Simulation summary

When K$_{2}$CeCuCl$_{8}$ (space group P$\bar{1}$) is calculated with r2SCAN+U+rVV10, the formation energy relative to the convex hull is 46 meV atom⁻¹ and the mass density is 2.79 g/cm^3.
We ran r2SCAN+U on Na2NiSi4O10 (space group P-1) and found that its formation energy relative to the convex hull is 7 meV atom⁻¹ and its mass density is 2.92 g/cm^3.
We ran r2SCAN+rVV10 on La3SI7 (space group P3m1) and found that its formation energy relative to the convex hull is 99 meV atom⁻¹, its E$_{coh}$ per atom is 4.15 eV atom⁻¹, its mass density is 4.54 g/cm^3 and its SOC-corrected formation energy is -1.781 eV atom⁻¹.
When FrRb$_{4}$I$_{5}$ (space group R$\bar{3}$m) is calculated with r2SCAN+rVV10, the formation energy relative to the convex hull is 13 meV atom⁻¹, the mass density is 3.93 g/cm^3 and the SOC-corrected formation energy is -1.691 eV atom⁻¹.
When BaZrSi$_{2}$O$_{7}$ (space group P2$_{1}$/c) is calculated with r2SCAN, the formation energy relative to the convex hull is 0.0 meV atom⁻¹, the E$_{coh}$ per atom is 6.70 eV atom⁻¹ and the mass density is 4.26 g/cm^3.
We ran r2SCAN+rVV10 on C$_{14}$H$_{14}$Cl$_{2}$HgN$_{2}$O (space group P$\bar{1}$) and found that its formation energy relative to the convex hull is 236 meV atom⁻¹, its E$_{coh}$ per atom is 4.75 eV atom⁻¹, its mass density is 2.26 g/cm^3 and its SOC-corrected formation energy is -0.146 eV atom⁻¹.
We ran r2SCAN+rVV10 on Ba$_{2}$MgSnSe$_{5}$ (space group Cmc2$_{1}$) and found that its formation energy relative to the convex hull is 49 meV atom⁻¹, its E$_{coh}$ per atom is 4.12 eV atom⁻¹, its mass density is 5.13 g/cm^3 and its SOC-corrected formation energy is -1.535 eV atom⁻¹.
When Zn2InPN4 (space group Pmn21) is calculated with r2SCAN, the formation energy relative to the convex hull is 0.0 meV atom⁻¹, the E$_{coh}$ per atom is 3.94 eV atom⁻¹ and the mass density is 6.00 g/cm^3.
When DyMo2SbO9 (space group C2/c) is calculated with r2SCAN (remark: 4f levels left out), the formation energy relative to the convex hull is 0.0 meV atom⁻¹, the mass density is 5.10 g/cm^3 and the SOC-corrected formation energy is -2.392 eV atom⁻¹.
We ran r2SCAN+rVV10 on monoclinic USc2K3Te6 (space group C2/m) and found that its formation energy relative to the convex hull is 10 meV atom⁻¹, its E$_{coh}$ per atom is 4.08 eV atom⁻¹, its mass density is 4.97 g/cm^3 and its SOC-corrected formation energy is -1.380 eV atom⁻¹.
When PdTaF$_{6}$ (space group C2/m) is calculated with r2SCAN+rVV10, the formation energy relative to the convex hull is 96 meV atom⁻¹, the E$_{coh}$ per atom is 5.05 eV atom⁻¹, the mass density is 5.74 g/cm^3 and the SOC-corrected formation energy is -2.785 eV atom⁻¹.
We ran r2SCAN+rVV10 on CsCaTaS$_{4}$ (space group P2$_{1}$/m) and found that its formation energy relative to the convex hull is 41 meV atom⁻¹, its E$_{coh}$ per atom is 5.03 eV atom⁻¹, its mass density is 3.86 g/cm^3 and its SOC-corrected formation energy is -1.650 eV atom⁻¹.
When Rb2BaP2O7 (space group R32) is calculated with r2SCAN, the formation energy relative to the convex hull is 54 meV atom⁻¹, the E$_{coh}$ per atom is 5.16 eV atom⁻¹ and the mass density is 3.54 g/cm^3.
When K7BaLu2B15O30 (space group R32) is calculated with r2SCAN, the formation energy relative to the convex hull is 4 meV atom⁻¹, the E$_{coh}$ per atom is 6.27 eV atom⁻¹ and the mass density is 3.07 g/cm^3.
We ran r2SCAN on CaYAgSe$_{3}$ (space group P2$_{1}$/m) and found that its formation energy relative to the convex hull is 39 meV atom⁻¹, its E$_{coh}$ per atom is 4.47 eV atom⁻¹ and its mass density is 5.25 g/cm^3.
When CaMg$_{5}$S$_{6}$ (space group C2/m) is calculated with r2SCAN, the formation energy relative to the convex hull is 22 meV atom⁻¹, the E$_{coh}$ per atom is 4.15 eV atom⁻¹ and the mass density is 2.64 g/cm^3.
When NaVSi$_{2}$O$_{6}$ pyroxene is calculated with r2SCAN+U, the formation energy relative to the convex hull is 0.0 meV atom⁻¹ and the mass density is 3.51 g/cm^3.
When CoSO$_{4}$ (cobalt sulphate) (space group I$\bar{4}$) is calculated with r2SCAN+U, the formation energy relative to the convex hull is 49 meV atom⁻¹ and the mass density is 2.80 g/cm^3. When CoSO4 (H0_9 type, Pnma) is measured, the density is 3.71 g/cm³.
We ran r2SCAN+U on K$_{2}$NiZr$_{2}$F$_{12}$·6H$_{2}$O (space group P2$_{1}$/c) and found that its formation energy relative to the convex hull is 0.0 meV atom⁻¹ and its mass density is 2.83 g/cm^3.
We ran r2SCAN+rVV10 on CsCeS$_{2}$ (space group P6$_{3}$/mmc) and found that its formation energy relative to the convex hull is 0.0 meV atom⁻¹, its E$_{coh}$ per atom is 4.95 eV atom⁻¹ and its mass density is 4.46 g/cm^3.
We ran r2SCAN+rVV10 on K$_{3}$LaNd$_{2}$Te$_{6}$ (space group C2/m) (remark: 4f levels left out) and found that its formation energy relative to the convex hull is 0.0 meV atom⁻¹, its mass density is 4.85 g/cm^3 and its SOC-corrected formation energy is -1.685 eV atom⁻¹.
When trigonal NpNiCeO6 (space group P-31c) is calculated with r2SCAN+U, the formation energy relative to the convex hull is 54 meV atom⁻¹ and the mass density is 7.32 g/cm^3.
We ran r2SCAN+rVV10 on YbOBr (ytterbium oxide bromide) (space group P4/nmm) and found that its formation energy relative to the convex hull is 5 meV atom⁻¹, its E$_{coh}$ per atom is 5.07 eV atom⁻¹, its mass density is 7.65 g/cm^3 and its SOC-corrected formation energy is -2.919 eV atom⁻¹. When YbOBr (P4/nmm) is measured, the density is 7.504 g/cm³.
When C14H22Cd2N6O12 (space group P-1) is calculated with r2SCAN+rVV10, the formation energy relative to the convex hull is 285 meV atom⁻¹, the E$_{coh}$ per atom is 4.47 eV atom⁻¹ and the mass density is 2.21 g/cm^3.